Calculated properties

TlDySe$_2$ (R$\bar{3}$m), manganese at the dysprosium position (MnDy) by r²SCAN+rVV10 with HSE06 band edges (remark: further charges may be stable) -> unpaired electrons outside 4f shells (charge -1) 5
orthorhombic ZnGeN2 (Pna21), at 600 K by r2SCAN meta-GGA -> lattice thermal conductivity (a) 27 W/(m K), lattice thermal conductivity (b) 28 W/(m K), lattice thermal conductivity (c) 28 W/(m K)
Y4PtCu3 (Pmm2) by r2SCAN meta-GGA -> bulk modulus 79 GPa
GeSb$_4$Se$_7$ (P$\bar{3}$m1) by r²SCAN+rVV10 -> volume 26.3 Å³ per atom
CaMgGe (Pnma) by HSE06+SOC -> undoped Seebeck coefficient (c, 900 K) -103 μV/K
half-Heusler TaRuSb, tin at the antimony position (SnSb), in the growth limit that most favours this defect by r²SCAN with HSE06 band edges -> formation energy with Fermi level at valence band top (charge 0) 0.81 eV, formation energy with Fermi level at valence band top (charge -1) 0.82 eV
Al$_4$TiO$_8$ (C2/m), gallium at the titanium position (GaTi) by r²SCAN with HSE06 band edges (remark: further charges may be stable) -> emission width at 300 K (electron capture at charge 0) 0.76 eV
Fe$_3$GaB (C2/m) by r2SCAN meta-GGA -> elastic constant (C11) 295 GPa, elastic constant (C12) 127 GPa, elastic constant (C13) 104 GPa, elastic constant (C22) 242 GPa, elastic constant (C23) 102 GPa, elastic constant (C33) 277 GPa
Ti$_4$Sn(1 0 1) (Imma) by r2SCAN meta-GGA -> surface energy 1.82 J/m²
TiV$_3$(PO$_4$)$_6$ (R3) by r²SCAN+U -> energy above hull 29 meV/atom, density 2.94 g/cm³
WRh$_6$Sb (P4/mmm) by r2SCAN meta-GGA -> bulk modulus 255 GPa
Rb2RaU2O7 (I4/mmm) by r²SCAN+U shifted to the HSE06 gap -> onset of direct absorption at 1 per μm 4.95 eV, calculated onset above band gap 1.19 eV, onset of direct absorption at 10 per μm 5.39 eV, direct absorption at 589 nm 0.00 per μm, efficiency of an ideal solar cell 0.5 μm thick by direct absorption 0.1 %
CaMgW$_2$O$_8$ (I$\bar{4}$) by DFT (PBEsol) (remark: doubtful: the cell is unstable against strain in DFT) -> shear modulus (Hill average) 13.58 GPa, Young's modulus (Hill average) 38.78 GPa, Poisson's ratio (Hill average) 0.428, longitudinal speed of sound in a polycrystal 4.051 km/s, transverse speed of sound in a polycrystal 1.440 km/s, elastic Debye temperature 213.8 K
2H-ZnS, zinc vacancy (VZn) by r²SCAN with HSE06 band edges (remark: further charges may be stable) -> unpaired electrons (charge +2) 0.00, unpaired electrons (charge -1) 1, unpaired electrons (charge -2) 0.00
MgBiO$_3$ (R$\bar{3}$) by r2SCAN meta-GGA -> lowest optical phonon at the zone centre (negative if imaginary) 96.51 cm⁻¹
Sr$_5$Te$_4$Se (I4/mmm), hole transport by HSE06+SOC -> Seebeck coefficient at 300 K (doping 1e+18 per cm³) 425 μV/K, Seebeck coefficient at 300 K (doping 1e+19 per cm³) 238 μV/K, Seebeck coefficient at 300 K (doping 1e+20 per cm³) 93 μV/K, Seebeck coefficient at 300 K (doping 1e+21 per cm³) 27 μV/K
P63/mmc Cr2AlC(0001) on R-3m RbTmO2(10-14), fit 2 by r²SCAN+rVV10 (remark: this method failed a lab check: work of separation) -> work of separation 1.06 J/m²
RbLaW2O8 (C2/m), N on O's site, site 4i at 0.49 0 0.65, in the growth that favours it most by r²SCAN with HSE06 band edges (remark: further charges may be stable) -> formation energy with Fermi level at valence band top (charge +1) 1.11 eV, formation energy with Fermi level at valence band top (charge 0) 2.52 eV, formation energy with Fermi level at valence band top (charge -1) 4.72 eV
high-temperature BaGeO$_3$(001) covered by tetragonal MgF$_2$(101) by r²SCAN+rVV10 -> work of separation 0.98 J/m², shortest distance across 2.07 Å, interface dipole 1.75 eV
Sc$_2$HfAlC (P4/mmm) by r2SCAN meta-GGA -> volume 17.9 Å³ per atom
glassy Hf$_{0.82}$Lu$_{0.18}$O$_{0.764}$N$_{0.764}$ by r²SCAN+rVV10 (remark: a learned potential made the glass) -> harmonic heat capacity (100 K) 0.109 J/(g K), harmonic heat capacity (150 K) 0.155 J/(g K), harmonic heat capacity (200 K) 0.192 J/(g K), harmonic heat capacity (250 K) 0.220 J/(g K), harmonic heat capacity (300 K) 0.240 J/(g K), harmonic heat capacity (400 K) 0.266 J/(g K)
cubic perovskite KMnF$_3$ by PBE+U -> calculated band gap 4.12 eV
Zn$_2$TeSe (P$\bar{4}$m2), antisite selenium on the zinc sublattice (SeZn) by r²SCAN+rVV10 with HSE06 band edges (remark: further charges may be stable) -> zero phonon line (hole capture at charge -2) 1.30 eV, relaxation energy (hole capture at charge -2) 0.33 eV, mean phonon energy (hole capture at charge -2) 12 meV, lower bound on the Huang Rhys factor (hole capture at charge -2) 26.5, classical barrier to nonradiative capture (hole capture at charge -2) 0.73 eV, emission peak if radiative (hole capture at charge -2) 0.97 eV
glassy SiO$_{0.494}$N$_{1.004}$ by r²SCAN+rVV10 (remark: a learned potential made the glass) -> density 2.83 g/cm³